First-principles data

* Mg3Rh7P4 [C2/m, #12]: r2SCAN elastic stiffness C46 5.8 GPa
* bcc Ta(110)/rhombohedral KNdS2(10-14): r2SCAN+rVV10 (remark: this method failed a lab check: work of separation) interface separation energy 1.41 J/m2
* NiPt3Ag2 [P-3m1, #164]: r2SCAN wavelength of the dip in reflectivity 410 nm, reflectivity at the bottom of the spectral dip 50 %
* rhombohedral Ni3S2(01-12)/rock-salt LuN(100): r2SCAN+rVV10 smallest cross-interface atomic separation 1.85 angstrom, dipole potential step across the interface 1.84 eV
* Ca2Rh5Sn4 [Fmmm, #69]: r2SCAN interband imaginary permittivity ε″ at 0.5 eV 65, interband imaginary permittivity ε″ at 0.75 eV 55, interband imaginary permittivity ε″ at 1 eV 31, interband imaginary permittivity ε″ at 1.25 eV 20, interband imaginary permittivity ε″ at 1.5 eV 20, interband imaginary permittivity ε″ at 2 eV 12
* BaCaMgSbP [Cmc2_1, #36], Mg vacancy: r2SCAN+rVV10 with HSE06 band edges (remark: further charges may be stable) zero-phonon line (ZPL) for electron capture at q = +2 0.75 eV, relaxation energy for electron capture in charge state +2 0.32 eV, average phonon energy ⟨ħω⟩ for electron trapping at a defect of charge +2 19 meV, lower-bound estimate of the Huang–Rhys parameter S for electron trapping in charge state +2 16.6, classical NMP barrier (e⁻ capture, initial charge state +2) 0.15 eV, emission peak energy for radiative electron capture in charge state +2 0.44 eV
* alpha-AgSbS2 [C2/c, #15], free carriers (electrons): r2SCAN + SOC S at carrier concentration 1e+18 cm⁻³ and T = 900 K -658 μV K⁻¹, S at carrier concentration 1e+19 cm⁻³ and T = 900 K -460 μV K⁻¹, S at carrier concentration 1e+20 cm⁻³ and T = 900 K -265 μV K⁻¹, S at carrier concentration 1e+21 cm⁻³ and T = 900 K -92 μV K⁻¹
* Zn0.4375Cd0.5625Se/In0.25Ga0.75As0.25P0.25Sb0.5 on InP(110): HSE06 + SOC barrier height for holes going from Zn0.4375Cd0.5625Se to In0.25Ga0.75As0.25P0.25Sb0.5 -1.238 eV, calculated Eg(Zn0.4375Cd0.5625Se) 1.684 eV, calculated Eg(In0.25Ga0.75As0.25P0.25Sb0.5) 0.823 eV